DFT results

crystal	symmetry	theory	result
Sr₂Rh₂Sn	#15	r2SCAN	field gradient Vzz (Sn) -9.37 ×10²¹ V/m²; field gradient's asymmetry (Sn) 0.15
RbCuAsCl₆	#5	r²SCAN+rVV10	electron effective mass 10.00 electron masses